Simulation summary

According to HISS, Sr2PtAu (space group #123) has a lowest optical phonon at the zone centre (negative if imaginary) of 54.61 cm⁻¹.

According to r2SCAN, MgSc2Fe (space group #123) has a lattice constant a of 3.152 Å, a lattice constant c of 7.759 Å, a density of 3.662 g/cm³, a mean distance to the nearest neighbour of 2.794 Å and a shortest distance between two atoms of 2.675 Å.

At the HSE06 + spin-orbit coupling level, the InAsSb (Sb fraction 0.375)/In0.1875Al0.3125Ga0.5Sb interface, strained to InAs0.625Sb0.375 (001) (remark: a layer has next to no gap) shows an electron barrier from the first layer into the second of 0.915 eV, a hole barrier from the first layer into the second of -0.161 eV, a computed first layer's gap of 0.005 eV and a computed second layer's gap of 0.758 eV.

At the r2SCAN level, Pd3PtSb2 (space group #36) shows an energy of formation of -0.43 eV per atom.

According to r2SCAN, ScGa3O3 (space group #115) has a density of 5.24 g/cm³, an energy above competing phases of 190 meV/atom, a cohesive energy of 4.96 eV/atom and a states at Fermi level of 0.10 per eV per atom.

According to r2SCAN, Pd3Au2Sn (space group Cmmm) has a mean Bader charge (Pd) of -0.15 e, a mean Bader charge (Au) of -0.22 e and a mean Bader charge (Sn) of 0.89 e.

According to r2SCAN, Y3IrO7 (space group #11) has an electron mass (along b) of 2.5 m_e and an electron mass (along a) of 4.0 m_e.

At the HSE06 level, a Se vacancy in ordered CuGaSe1.5S0.5 (space group #5) (Wyckoff site 2a, x = 0, y = 0.74, z = 0) (remark: further charges may be stable) shows a transition level above valence band (+2/0) of 0.19 eV, a transition level below conduction band (+2/0) of 1.35 eV, a transition level above valence band (0/-2) of 1.39 eV and a transition level below conduction band (0/-2) of 0.14 eV.

At the TM level, aluminum monotelluride (AlTe) (space group #225) shows a volume of 23.8 Å³ per atom.

At the r2SCAN level, NiIr3Ge4 (space group Pm) shows a permittivity at 633 nm (ε1) of 7.2 and a permittivity at 633 nm (ε2) of 16.

At the r2SCAN level, Zr3Ti3Ge2Si (space group #189) shows a plasma frequency of 2.43 eV, a rms Fermi velocity of 2.68 ×10⁵ m/s, a resistivity times mean free path of 23.9 ×10⁻¹⁶ Ω m², a lowest plasma frequency of 1.83 eV, a highest plasma frequency of 3.32 eV and a resistivity times mean free path along best axis of 12.6 ×10⁻¹⁶ Ω m².

According to r2SCAN+rVV10, Cmcm ScSi(010) on Fm-3m CaO(100) has a shortest distance across of 2.38 Å and an interface dipole of 2.08 eV.

According to r2SCAN+rVV10, a (110)-oriented BaIn2BiSb surface (space group #10) has a surface energy of 0.56 J/m².

According to r2SCAN+U+rVV10, CsMgVCl6 (space group C2) has a mean Bader charge (Cs) of 0.90 e, a mean Bader charge (Mg) of 1.74 e, a mean Bader charge (V) of 1.80 e and a mean Bader charge (Cl) of -0.74 e.

According to r2SCAN, Ba8PdPt2In (space group P2/m) has a resistivity times mean free path along worst axis of 73.4 ×10⁻¹⁶ Ω m².

According to r2SCAN, YMgNi2Ge2 (space group #164) has a field gradient Vzz (Y) of -1.96 ×10²¹ V/m², a field gradient's asymmetry (Y) of 0.00, a field gradient Vzz (Mg) of 0.68 ×10²¹ V/m², a field gradient's asymmetry (Mg) of 0.00, a quadrupole coupling size (Mg) of 3.26 MHz and a highest NQR line (Mg) of 0.977 MHz.

At the r2SCAN level, BaIrIn2 (space group Cmcm) shows a nearest neighbours (Ir–In) of 2.79 Å and a nearest neighbours (Ba–Ir) of 3.14 Å.

According to r2SCAN, Mo9Ge (space group C2/m) has a density of 10.05 g/cm³, an energy above competing phases of 83 meV/atom, a cohesive energy of 5.43 eV/atom and a states at Fermi level of 0.63 per eV per atom.

According to r2SCAN+rVV10, ZrN(100) on Zr2Se(100) has a work of separation of 1.30 J/m², a shortest distance across of 2.28 Å and a contact potential of -1.75 eV.

At the r2SCAN+rVV10 level, CsTlRuO4 (space group #82) shows a net moment of 0.00 μB per atom.

At the r2SCAN+U level, FeH2P3O10 (space group P21/c) shows a bulk modulus of 34 GPa.

At the r2SCAN with HSE06 band edges level, Al incorporated on the Mg sublattice in Mg2GaPN4 (space group #31) shows a unpaired electrons (charge +1) of 0.00 and a unpaired electrons (charge 0) of 1.

According to r2SCAN+rVV10, Li2BaGeTeSe3 (space group #8) has a mean electron mass of 0.39 electron masses.

At the AM05 level, ordered Cs0.5Rb0.25K0.25H (space group #65) shows a volume of 29.5 Å³ per atom.

At the r2SCAN level, Ni5IrZn4 (space group #123) shows a colour CIELAB (L*) of 83, a colour CIELAB (a*) of -2, a colour CIELAB (b*) of 8 and a colour CIELAB (C*) of 8.

At the HSE06 + spin-orbit coupling level, Ge0.875Sn0.125/Si0.3125Ge0.6875 on Si0.59Ge0.41(001) shows a hole barrier from the first layer into the second of 0.585 eV and a computed second layer's gap of 0.847 eV.

At the r2SCAN level, Ni2InSn (space group #25) shows a states at the Fermi level per eV per atom of its element (Ni 3d) of 0.69, a states at the Fermi level per eV per atom of its element (In 5s) of 0.028, a states at the Fermi level per eV per atom of its element (In 5p) of 0.28, a states at the Fermi level per eV per atom of its element (Sn 5s) of 0.041 and a states at the Fermi level per eV per atom of its element (Sn 5p) of 0.29.

At the r2SCAN level, Mg2Al3Sn (space group R-3m) shows a width of hyperbolic range of 0.00 eV and a mean interband ε2 from 800 to 2500 nm of 66.

According to r2SCAN, Ag4As (space group #87) has a reflectance (450 nm) of 58 %, a reflectance (550 nm) of 59 %, a reflectance (633 nm) of 60 % and a reflectance (650 nm) of 60 %.

According to r2SCAN, CePaSi2O8 (space group #119) has an electron density of states mass of 8.8 m_e, an effective density of conduction states at 300 K of 6.5e+20 per cm³, a distance to the next conduction band of its spin of 0.12 eV, a distance to the conduction bottom of the other spin of 0.33 eV, a hole mass of 44 m_e and a hole density of states mass of 16 m_e.

According to r2SCAN+rVV10, ordered HgTe0.75Se0.25 (space group #31) has a field gradient Vzz (Se) of 1.12 ×10²¹ V/m² and a field gradient's asymmetry (Se) of 0.88.

According to r2SCAN and HSE06, Cr2VS4 (space group #8) has an electronic permittivity of 11.1, an ionic permittivity of 3.75, a refractive index of 3.33, a birefringence of 0.319, a reflectance below the gap of 0.290 and an electronic polarisability of 21.3 Å³ per formula unit.